Simulation summary

SnSi7 [Amm2, no. 38] / PET-OMAD-S (machine-learned potential) / mean lattice thermal conductivity at 300 K 30.95 W/(m K) / mean lattice thermal conductivity at 300 K with a single isotope of each element 33.29 W/(m K)
cubic boron nitride, (111) in-plane biaxial strain of +0.5% / PET-OMAD-S (machine-learned potential) / mean lattice thermal conductivity at 300 K 784.2 W/(m K) / lattice thermal conductivity across the c axis at 300 K 782.0 W/(m K) / lattice thermal conductivity along the c axis at 300 K 788.5 W/(m K) / mean lattice thermal conductivity at 300 K with a single isotope of each element 1498 W/(m K); vs observed: unstrained BN (cubic, F-43m): thermal conductivity 740 W/(m K) (296 K), thermal conductivity 6 W/(cm K) (polycrystal)